DFT results

r2SCAN+U+rVV10 run on C4H12Cu3Mo2N2O10 (P-1) finished: Neel temperature = 28 K, mean field temperature = 61 K, Curie Weiss temperature = -46 K, magnon bandwidth = 36 meV, fastest magnon speed = 15 km/s, slowest magnon speed = 3.0 km/s
r2SCAN+rVV10 run on CsSmZnTe3 (Cmcm), at 300 K finished: lattice thermal conductivity (a) = 1.6 W/(m K), lattice thermal conductivity (b) = 0.43 W/(m K), lattice thermal conductivity (c) = 0.96 W/(m K)
HSE06 run on AlB2 (P6/mmm), +1% uniaxial strain along [1-100] finished: volume = 8.5 Å³ per atom
HSE06 run on InSb finished: Debye temperature = 208 K [experimental value: Debye temperature 203 K (zincblende, 300 K)]
r2SCAN+rVV10 run on CaTi4Te8 (R-3m) finished: shear modulus = 19.4 GPa, Young's modulus = 48.2 GPa, Poisson ratio = 0.25, density = 5.41 g/cm³, hydrostatic bulk modulus = 29.6 GPa, universal anisotropy index = 1.2
r2SCAN with HSE06 band edges run on Ag2InGaS4 (I-4), F atom occupying a S lattice site, growth conditions giving the lowest defect formation energy finished: formation energy with Fermi level in mid gap = 0.95 eV
r2SCAN run on MgTa2O6 (P321) (remark: signs depend on the cell's orientation) finished: ions' part of the Pockels coefficient (r41) = 0.81 pm/V, ions' part of the Pockels coefficient (r11) = 0.72 pm/V
r2SCAN run on LaYMo2N6 (Pm) (remark: doubtful) finished: hole mass (harmonic mean over directions) = 1.000 m_e
HSE06 run on perovskite YGaO3 (Pnma), O 1s photoelectron line finished: binding energy from the valence band top = 526.32 eV
HSE06 run on USn3 (P4/mmm), (110)-plane biaxial strain: +4.5%, cell clamped out of plane finished: net magnetic moment = 0.00 μB per atom
r2SCAN with HSE06 band edges run on YAg2GaS4 (P1), Nd atom occupying an Y lattice site, crystallographic site 1a located at 0.86, 0.08, 0.44 finished: unpaired electrons outside 4f shells (charge +1) = 1, unpaired electrons outside 4f shells (charge 0) = 0.00
r2SCAN run on Au8Zn2Sn (C2/m) finished: interband ε2 (0.5 eV) = 99, interband ε2 (0.75 eV) = 50, interband ε2 (1 eV) = 37, interband ε2 (1.25 eV) = 29, interband ε2 (1.5 eV) = 23, interband ε2 (2 eV) = 14
r2SCAN+SOC run on C12H10Br4Hg2N4 (P-1) (remark: The holes are so heavy that they may hop rather than move in bands, which the calculation assumes) finished: undoped Seebeck coefficient (best conducting, 900 K) = -181 μV/K, undoped Seebeck coefficient (second, 900 K) = 675 μV/K, undoped Seebeck coefficient (third, 900 K) = -607 μV/K
HSE06 run on Ra3CoTa2O9 (P-3m1) finished: calculated least direct gap = 4.24 eV, calculated band gap with spin-orbit coupling = 4.00 eV
r2SCAN run on ordered Hf0.25Zr0.75O2 (I-42m), -0.75% biaxial strain parallel to (100) finished: median energy of the optical transitions = 8.918 eV, energy relative to the unstrained cell = 1.920 meV/atom, mean in-plane stress, positive in tension = -3.280 GPa
TPSS run on NbWRuCo5 (Pmm2) finished: calculated band gap = 0.00 eV
r2SCAN run on K2LiBO3 (C2) finished: elastic constant (C11) = 89.0 GPa, elastic constant (C12) = 44.4 GPa, elastic constant (C13) = 36.7 GPa, elastic constant (C22) = 72.3 GPa, elastic constant (C23) = 32.7 GPa, elastic constant (C33) = 68.9 GPa
r2SCAN run on ScCoRhGa (F-43m) finished: states at the Fermi level per eV per atom of its element (Sc 3d) = 0.22, states at the Fermi level per eV per atom of its element (Co 3d) = 0.25, states at the Fermi level per eV per atom of its element (Rh 4d) = 0.19, states at the Fermi level per eV per atom of its element (Ga 4s) = 0.010, states at the Fermi level per eV per atom of its element (Ga 4p) = 0.21
r2SCAN run on corundum-type Mg4Ta2O9 finished: electron mass (in the ab plane) = 1.8 m_e, electron mass (along c) = 1.1 m_e
PBEsol+DMFT run on LaFe2PN (Cmcm) finished: largest lasting moment of a d shell in the paramagnet = 0.598 μB, largest instantaneous moment of a d shell = 1.927 μB, mass enhancement of the quasiparticles = 1.713
r2SCAN+rVV10 with HSE06 band edges run on tetragonal RbAlF4(001)/antiperovskite Na3OCl(100) junction finished: valence offset (film less substrate) = -5.00 eV, conduction offset (film less substrate) = 1.00 eV
PBEsol run on Co8AgPd (C2/m) finished: energy of mixing from Co4Pd and Co4Ag in the Immm structure = 4.935 meV/atom, Poisson's ratio (Hill average) = 0.311, longitudinal speed of sound in a polycrystal = 5.770 km/s, transverse speed of sound in a polycrystal = 3.022 km/s, elastic Debye temperature = 445.0 K
r2SCAN run on ErMn12 (I-4m2), neutral Mn vacancy, site 8h at 0.25 0.75 0.25, Mn-rich finished: unrelaxed formation energy = 1.67 eV, change of net moment without 4f moments = 4.6 μB
r2SCAN+rVV10 run on Hg2Cd6ZnTe3Se6 (Imm2) finished: density = 6.21 g/cm³, energy above competing phases = 32 meV/atom, cohesive energy = 2.49 eV/atom